{"formula": "Ba2OI2", "sg": "Cmmm", "xc": "WC", "volume of the unit cell [Å³]": 336.8, "number of formula units Z": 2}
{"formula": "PdAu", "sg": "R-3m", "xc": "PBE", "unit cell volume (hexagonal axes) [Å³]": 100.5, "number of formula units Z": 3}
{"formula": "WSSe", "sg": "R3m", "xc": "rev-vdW-DF2", "conventional cell volume (hexagonal axes) [Å³]": 175.1, "number of formula units Z": 3}
{"formula": "Cd4S3Se", "sg": "P3m1", "xc": "r2SCAN+D3(BJ)-ATM", "unit cell volume [Å³]": 207.3, "number of formula units Z": 1, "volume per atom [Å³]": 25.92}
{"formula": "Rb2NaRhCl6", "sg": "P-3m1", "xc": "SG4", "volume of the conventional unit cell (Z = 1) [Å³]": 289.8}
{"formula": "ordered Ba0.5Sr1.5Cu2O3", "sg": "P1", "xc": "HSE06", "unit-cell volume (14 atoms) [Å³]": 269.3, "volume per atom [Å³]": 19.24}
{"formula": "FeB2", "sg": "Pmmn", "xc": "PBEsol", "unit cell volume [Å³]": 44.91, "number of atoms in the cell": 6, "volume per atom [Å³]": 7.486}
{"formula": "NaAuIn2", "sg": "Cmcm", "xc": "r²SCAN", "volume of the conventional unit cell (Z = 4) [Å³]": 370.2}
{"formula": "PtAl4Si", "sg": "R-3m", "xc": "OFR2", "volume of the unit cell (hexagonal axes, Z = 3) [Å³]": 313.0}
{"formula": "RbBa2AcF8", "sg": "I-4m2", "xc": "r²SCAN", "unit-cell volume [Å³]": 471.1, "number of atoms in the cell": 24}
{"formula": "BaZnAg3", "sg": "I4mm", "xc": "HSE06", "unit cell volume (10 atoms) [Å³]": 249.0}
{"formula": "CaScTaAu2", "sg": "I-4m2", "xc": "HISS", "unit cell volume (Z = 2) [Å³]": 231.2, "volume per atom [Å³]": 23.12}
{"formula": "ZrMo3B2C2", "sg": "Amm2", "xc": "r²SCAN", "conventional cell volume (Z = 2) [Å³]": 176.0}
{"formula": "RbPb(CO3)F", "sg": "P-6m2", "xc": "r²SCAN", "unit cell volume [Å³]": 120.3, "number of formula units Z": 1}
{"formula": "ScW4B", "sg": "Cmcm", "xc": "r²SCAN", "conventional cell volume (24 atoms) [Å³]": 355.9, "volume per atom [Å³]": 14.83}
{"formula": "YAl2ScO6", "sg": "P1", "xc": "SevenNet-0 (machine-learned potential)", "unit-cell volume (Z = 2) [Å³]": 229.6, "volume per atom [Å³]": 11.48}